{"compound": "barberiite (NH4BF4)", "method": "r2SCAN+rVV10 shifted to the HSE06 gap", "n(0)": 1.37, "high-frequency dielectric constant ε_∞": 1.88, "optical constant n at 589 nm": 1.38, "birefringence in the long-wavelength limit": 0.009, "optical anisotropy Δn (589 nm)": 0.009, "Abbe's number": 140}
{"compound": "cubic Cs2PCl6", "space_group": "No. 225", "method": "r2SCAN+rVV10 shifted to the HSE06 gap", "n(0)": 2.19, "high-frequency dielectric constant ε_∞": 4.79, "optical constant n at 589 nm": 1.82, "direct-transition absorption onset at α = 1 × 10⁴ cm⁻¹ [eV]": 1.07, "calculated E_onset − E_g [eV]": 0.42, "direct-transition absorption onset at α = 10 × 10⁴ cm⁻¹ [eV]": 1.07}
{"compound": "CsCrW2O8", "space_group": "P-3m1", "method": "r2SCAN+U shifted to the HSE06 gap", "n(0)": 1.79, "high-frequency dielectric constant ε_∞": 3.19, "optical constant n at 589 nm": 1.82, "birefringence in the long-wavelength limit": 0.006, "optical anisotropy Δn (589 nm)": 0.002, "Abbe's number": 35}
{"compound": "trigonal NaSrInCl6", "space_group": "No. 163", "method": "r2SCAN+rVV10 shifted to the HSE06 gap", "n(0)": 1.71, "high-frequency dielectric constant ε_∞": 2.91, "optical constant n at 589 nm": 1.73, "birefringence in the long-wavelength limit": 0.016, "optical anisotropy Δn (589 nm)": 0.017, "Abbe's number": 39}